Simulation summary

When SnRb2Sb2Se6 (space group P-3, trigonal) is calculated with r2SCAN+rVV10 shifted to the HSE06 gap, the n⊥c (λ = 589 nm) is 3.26 and the refractive index nc at 589 nm is 2.55.
When BaAcMnN4 (space group P21/m) is calculated with DFT (r2SCAN), the theoretical smallest direct band-gap energy Eg,dir is 1.52 eV and the theoretical Eg^SOC is 1.34 eV.
We ran DFT (r2SCAN) on Cr2MnGeN (space group I4/mcm) and found that its principal component of the electric field gradient at the chromium site is -2.85 ×10²¹ V/m², its asymmetry parameter of the electric field gradient at Cr is 0.43, its absolute value of eQV_zz/h at the chromium nucleus is 10.3 MHz, its position of the highest-frequency peak in the chromium NQR spectrum is 5.33 MHz, its principal component of the electric field gradient at the manganese site is -4.74 ×10²¹ V/m² and its asymmetry parameter of the electric field gradient at Mn is 0.00.
We ran DFT (r2SCAN) on PdRhLa2 (space group C2/m, monoclinic) and found that its unscreened free-carrier plasma energy ħω_p is 4.15 eV, its unscreened plasma energy (minimum over polarisation directions) is 3.76 eV, its lowest plasmon energy ħω_pl is 10.58 eV, its solar absorptivity of the opaque material is 46 %, its T_vis of a 10 nm film is 21 % and its energy width ΔE of the hyperbolic window is 0.00 eV.
When Si2CN4(100) [Aea2] on top of iron(110) [Im-3m] is calculated with r2SCAN+rVV10 (remark: this method missed its lab check), the film k-value (static, out-of-plane) is 5.12.
We ran DFT (r2SCAN) on SnGa5Rh6 (space group Cmmm, orthorhombic) and found that its DOS at EF is 0.31 per eV per atom.
We ran r2SCAN+rVV10 on P63/mmc PdTe(0001) on Fd-3m LaRh2(111) and found that its minimum atom–atom distance between film and substrate is 2.53 angstrom and its Φ(PdTe) − Φ(LaRh2) is 1.54 eV.
We ran r2SCAN+rVV10 shifted to the HSE06 gap on C14H28N2O4 (space group P-1, triclinic) and found that its optical absorption edge at 1 μm⁻¹ (direct transitions only) is 4.02 eV, its theoretical absorption onset energy minus bandgap is 0.01 eV, its optical absorption edge at 10 μm⁻¹ (direct transitions only) is 4.02 eV, its α_dir(589 nm) is 0.00 per μm and its ideal solar conversion efficiency of a 0.5 micron thick PV cell without phonon-assisted absorption is 0.0 %.
We ran DFT (r2SCAN) on Ni3Pd5Ag (space group I4mm) and found that its crystallographic density Dx is 10.89 g/cm3, its formation energy with respect to competing phases is 24 meV/atom, its E_coh per atom is 4.15 eV/atom and its density of states at the Fermi level is 0.70 per eV per atom.
When GaZnPS (space group R3m, rhombohedral) (gap: G0W0, wavelength: 365, period: 100, width: 30, height: 150) is calculated with r2SCAN with the gap of G₀W₀@r2SCAN, with independent particles, the n (film, λ = 365 nm) is 3.23 and the film k at 365 nm is 0.11.
We ran rev-vdW-DF2 on Zr2SSeTe2 (space group P3m1, trigonal) (+1% uniaxial strain along [11-20], other dimensions held) and found that its theoretical bandgap is 0.00 eV.
When WOBr4 (space group I4, tetragonal) (at 300 K) is calculated with r2SCAN+rVV10, the median group velocity of heat-carrying phonons along the direction of lowest thermal conductivity is 0.96 km s⁻¹ and the median τph (heat carriers, lowest-κ direction) is 10 ps.